DFT results

LaYSc2Au4Ga4 (C2/m) by PBEsol → conventional cell volume 475.0 Å³, number of atoms in the cell 24
orthorhombic Ag₂HgGeS₂Se₂ (Fmm2) by PET-OMAD-S (machine-learned potential) → conventional cell volume (32 atoms) 770.3 Å³, volume per atom 24.07 Å³
CLYC (Cs₂LiYCl₆) by vdW-DF-C09 → volume of the conventional unit cell 1105 Å³, number of atoms in the cell 40
tetragonal MnTiN (P4/mmm) by PBEsol → volume of the conventional unit cell 88.92 Å³, number of atoms in the cell 9, volume per atom 9.880 Å³
hexagonal InS (P6̄m2) by MACE-MPA-0+D3(BJ) (machine-learned potential) → conventional cell volume (Z = 4) 215.8 Å³, volume per atom 26.98 Å³
ZnS (P3m1) by PET-OMAD-S (machine-learned potential) → volume of the unit cell (Z = 10) 384.5 Å³
monoclinic In₄S₃Te₃ (C2/m) by PBE+D3(BJ) → unit cell volume 540.5 Å³, number of atoms in the cell 20
trigonal BaLaAl₂Ge₂ (P3̄m1) by r2SCAN → unit cell volume (Z = 1) 155.6 Å³
Sc4Pt2CuZn (C2/m) by r2SCAN → conventional cell volume (16 atoms) 281.9 Å³
tetragonal LaTiNiAs₂ (I4̄m2) by r2SCAN-L → unit cell volume 195.9 Å³, number of atoms in the cell 10
wolframite-type MgMoO₄ by SevenNet-l3i5 (machine-learned potential) → cell volume 136.6 Å³, number of formula units Z 2
tetragonal Mg₂PbGeAs₄ (I4̄) by HSE06 → conventional cell volume (Z = 2) 429.9 Å³, volume per atom 26.87 Å³
monoclinic Ga₃N₂P (C2) by PET-MAD-S 1.6 (machine-learned potential) → conventional cell volume 333.5 Å³, number of atoms in the cell 24
BaAlGe (P63/mmc) by r2SCAN → cell volume 341.3 Å³, number of atoms in the cell 12
tetragonal Zr₂Ir (I4/mcm) by r2SCAN → volume of the conventional unit cell 244.3 Å³, number of formula units Z 4
orthorhombic Mn₅OsIrGa (Pmm2) by r2SCAN → volume of the conventional unit cell (8 atoms) 111.0 Å³